Simulation summary

tetragonal TaCo4 in I4/m by MACE-MPA-0 (machine-learned potential) (remark: doubtful: it relaxed to a cell whose proportions differ from the given one's by over 8%) -> volume of the conventional unit cell 120.5 Å³, number of formula units Z 2
α-CdSO4 in Pmn21 by LDA -> volume of the unit cell 139.2 Å³, number of atoms in the cell 12
α'-strontium orthosilicate by r²SCAN -> unit cell volume (28 atoms) 389.2 Å³
orthorhombic Fe6Ga3AlV2 in Immm by GGA-PBEsol -> conventional cell volume 271.9 Å³, number of formula units Z 2, volume per atom 11.33 Å³
monoclinic Pb2MnS3 in C2/m by MACE-MPA-0 (machine-learned potential) -> unit cell volume (12 atoms) 282.7 Å³
WCoPt in Imm2 by GGA-PBEsol -> unit-cell volume (6 atoms) 80.88 Å³, volume per atom 13.48 Å³
triclinic Lu4Hf3O12 in P-1 by r2SCAN+D3(BJ)-ATM -> volume of the conventional unit cell (19 atoms) 238.6 Å³, volume per atom 12.56 Å³
tetragonal AgZnAsO4 in I-4 by Hartree-Fock -> unit cell volume 225.4 Å³, number of atoms in the cell 14, volume per atom 16.10 Å³
hexagonal YPtGa in P-62m by PET-OMat-S (machine-learned potential) -> unit cell volume (9 atoms) 178.8 Å³
rhombohedral Bi2RuAlO6 in R-3m by GGA-PBEsol -> cell volume V (hexagonal axes) 355.2 Å³, number of formula units Z 3, volume per atom 11.84 Å³
rock salt cesium iodide by PBE+D3(BJ)+SOC -> cell volume 455.7 Å³, number of formula units Z 4
cubic MgRuAgSi in F-43m by GGA-PBEsol -> unit cell volume (Z = 4) 229.1 Å³
tetragonal BaHI (barium hydride iodide) in P4/nmm by GGA-PBEsol -> conventional cell volume 164.4 Å³, number of atoms in the cell 6
orthorhombic GeO2 (germanium oxide) in Pnma by SevenNet-0 (machine-learned potential) -> volume of the conventional unit cell (12 atoms) 127.4 Å³, volume per atom 10.61 Å³
tetragonal Pd6FeCoAg4 in I4/mmm by r²SCAN (remark: not the ground state) -> unit cell volume (24 atoms) 364.8 Å³
LiNbOsSn in F-43m by MACE-MPA-0 (machine-learned potential) -> unit cell volume (16 atoms) 252.8 Å³, volume per atom 15.80 Å³
trigonal HfZrS2Se2 in P-3m1 by MACE-MPA-0+D3(BJ) (machine-learned potential) -> unit cell volume 140.8 Å³, number of atoms in the cell 6
Ir2InPb in P4/mmm by HSE -> cell volume V 70.66 Å³, number of formula units Z 1
trigonal CoSb2Te5 in P3 by r2SCAN+rVV10 -> conventional cell volume (Z = 8) 1910 Å³
rhombohedral InAl4N2As3 in R3m by GGA-PBEsol -> cell volume V (hexagonal axes) 553.8 Å³, number of atoms in the cell 30
monoclinic PbCd3Se2Te2 in Cm by LDA -> unit-cell volume 405.9 Å³, number of atoms in the cell 16
cubic Ba2MgWSe6 in Fm-3m by LDA -> conventional cell volume (40 atoms) 1009 Å³, volume per atom 25.24 Å³
monoclinic Nb3In6Si in Cm by r²SCAN -> unit cell volume 3589 Å³, number of atoms in the cell 160
rhombohedral SrPbF6 (strontium hexafluoroplumbate) in R-3 by r²SCAN -> volume of the conventional unit cell (hexagonal axes, Z = 3) 324.0 Å³
Zr2Nb3Se in P4/nmm by r²SCAN -> volume of the conventional unit cell 244.1 Å³, number of formula units Z 2, volume per atom 20.34 Å³
rhombohedral Zr2B in R-3m by r²SCAN -> cell volume (hexagonal axes, 9 atoms) 169.2 Å³, volume per atom 18.80 Å³
tetragonal La2MgNi2 in P4/mbm by r²SCAN -> cell volume (Z = 2) 226.6 Å³
Y3TaPt12 in P4/mmm by r²SCAN -> volume of the unit cell (16 atoms) 268.6 Å³
Ag4InGe in P-6m2 by PET-OMat-S (machine-learned potential) -> cell volume (6 atoms) 114.9 Å³
tetragonal BaCaSb2N2 in P-4m2 by r²SCAN -> cell volume V (6 atoms) 132.2 Å³, volume per atom 22.03 Å³
bcc chromium metal by r²SCAN -> unit cell volume 22.43 Å³, number of atoms in the cell 2, volume per atom 11.21 Å³
cubic CsSnCl3 in Pm-3m by GGA-PBE -> conventional cell volume 178.6 Å³, number of atoms in the cell 5, volume per atom 35.72 Å³